First-principles data

[HSE06 with r²SCAN's spin-orbit shift] PtSe2/ZrNCl van der Waals heterostructure: calculated lower sheet's gap = 2.88 eV, calculated upper sheet's gap = 1.74 eV
[HSE06 with r²SCAN's spin-orbit shift] Bi2Se3/WSe2 van der Waals heterostructure (remark: unreliable, as it has next to no gap): calculated lower sheet's gap = 1.72 eV
[HSE06 with r²SCAN's spin-orbit shift] MoxW1−xS2 (x = 0.75)/WS2 van der Waals heterostructure: calculated lower sheet's gap = 2.04 eV, calculated upper sheet's gap = 2.06 eV
[HSE06 with r²SCAN's spin-orbit shift] YOBr on PtTe2: calculated lower sheet's gap = 0.646 eV, calculated upper sheet's gap = 5.89 eV